First-principles data

DFT-r2SCAN predicts that Hf5Ga2C3 [R-3m] has a heat of formation of -0.97 eV atom⁻¹.
DFT-r2SCAN gives Sn4Si9C [Cm] a heat of formation of 0.25 eV atom⁻¹.
SOGGA gives RbKF2 [Fm-3m] a heat of formation of -2.57 eV atom⁻¹.
r2SCAN+rVV10 gives C12H17NOZn [P-1] a heat of formation of -0.12 eV atom⁻¹.
r2SCAN+rVV10 gives Zr5P2S4 [R-3m] a heat of formation of -1.69 eV atom⁻¹.
DFT-HSE06 predicts that In5Al3PSb7 [Pmm2] (remark: doubtful: it includes the strain energy of another functional's geometry) has a heat of formation of -0.24 eV atom⁻¹.
DFT-r2SCAN predicts that ZrPdAl2 [P4/mmm] has a heat of formation of -0.73 eV atom⁻¹.
r2SCAN+rVV10 gives C9H7AgBF4N7 [P21/m] a heat of formation of -0.48 eV atom⁻¹.
PET-MAD-S 1.6 (machine-learned potential) predicts that GaAl4Sb5 [I-4] has a heat of formation of -0.26 eV atom⁻¹.
DFT-r2SCAN predicts that FeAlSi [I4mm] has a heat of formation of -0.23 eV atom⁻¹.
BEEF-vdW predicts that AcMnTeO6 [P-31m] (remark: not the ground state) has a heat of formation of -1.93 eV atom⁻¹.
r2SCAN+rVV10 predicts that C20H14CdO10 [P-1] has a heat of formation of -0.47 eV atom⁻¹.
DFT-r2SCAN gives Y2CoTi2N5 [C2/m] a heat of formation of -1.57 eV atom⁻¹.
DFT-r2SCAN predicts that Pd8ZnSi2 [C2/m] has a heat of formation of -0.53 eV atom⁻¹.
DFT-HSE06 gives ScZr5 [P-62m] a heat of formation of -0.03 eV atom⁻¹.
r2SCAN+U predicts that Ac2TiVO6 [P21/c] has a heat of formation of -3.45 eV atom⁻¹.